Calculated properties

crystal & symmetry & case & method & remark & result \\
\hline
YRu2Si2 & I4/mmm & - & PBEsol & - & average DOS within approximately ±0.2 eV of the Fermi level 0.510 states/eV per atom; G_Hill 83.03 GPa; VRH-averaged elastic modulus E 213.1 GPa; elastic modulus C11 275.0 GPa; elastic modulus C12 120.2 GPa; elastic modulus C13 111.8 GPa \\
FeSe & P4/nmm & atomically thin sheet, 2-layer slab & LDA & doubtful & average DOS within approximately ±0.2 eV of the Fermi level 0.732 states/eV per atom \\
RhCu & Pmmn & - & PBE & - & average DOS within approximately ±0.2 eV of the Fermi level 1.307 states/eV per atom; average electron speed at the Fermi level 2.430 10⁵ m/s \\
MnPdNiGe & F-43m & - & PBE & - & average DOS within approximately ±0.2 eV of the Fermi level 0.581 states/eV per atom; average electron speed at the Fermi level 4.800 10⁵ m/s; spin polarization around the Fermi energy -17.23 %; max. atomic spin moment ms 3.664 μB \\
ZrIn & P4/nmm & constrained to the ZrAg lattice & rVV10 & - & average DOS within approximately ±0.2 eV of the Fermi level 1.282 states/eV per atom; average electron speed at the Fermi level 2.828 10⁵ m/s \\
Ti & P6/mmm & at 6 GPa & PBEsol & doubtful: the average over energy may be far from the value at the Fermi level itself, and can even change the other way & average DOS within approximately ±0.2 eV of the Fermi level 0.942 states/eV per atom \\
rutile-type RuO2 & - & - & PBE & - & average DOS within approximately ±0.2 eV of the Fermi level 0.569 states/eV per atom \\
B2 CoAl & - & - & WC & - & average DOS within approximately ±0.2 eV of the Fermi level 0.403 states/eV per atom; average electron speed at the Fermi level 2.934 10⁵ m/s \\
TiWGe & P-62m & under biaxial strain of +1% in the (11-20) plane, other dimensions fixed & optB88-vdW & - & average DOS within approximately ±0.2 eV of the Fermi level 0.882 states/eV per atom \\
FePtNi & I4mm & - & PBE & doubtful & average DOS within approximately ±0.2 eV of the Fermi level 0.659 states/eV per atom; spin polarization around the Fermi energy -52.58 % \\
TiSe2 & - & sheet, two layers, parallel, Se over a deeper Se & rev-vdW-DF2 & - & average DOS within approximately ±0.2 eV of the Fermi level 0.309 states/eV per atom \\
TaW3 & Pm-3m & - & PBE & - & average DOS within approximately ±0.2 eV of the Fermi level 1.373 states/eV per atom; average electron speed at the Fermi level 3.541 10⁵ m/s \\